First-principles data

r²SCAN predicts that La₂MgPt₃Al₄ (P4̄m2) (remark: metallic, and in good metals electrons carry most of the heat) has a bulk/shear modulus ratio of 3.45, a vl of 4.23 km s⁻¹, a S-wave velocity VS of 1.93 km s⁻¹, an average speed of sound of 2.18 km s⁻¹, a Debye temperature θD of 238 K and a lower limit of lattice thermal conductivity of 0.61 W/(m·K). r²SCAN gives Ni₃Cu (Imm2) (remark: metallic, and in good metals electrons carry most of the heat) a bulk/shear modulus ratio of 2.60, a vl of 5.76 km s⁻¹, a S-wave velocity VS of 2.90 km s⁻¹, an average speed of sound of 3.26 km s⁻¹, a Debye temperature θD of 440 K and a lower limit of lattice thermal conductivity of 1.3 W/(m·K).